| Compound | Symmetry | Theory | Magnetization M [μB per atom] |
|---|---|---|---|
| IrCa₂SrO₅ | Immm | r2SCAN | 0.00 |
| Ca2MgMoO6 | P21/c | r2SCAN | 0.00 |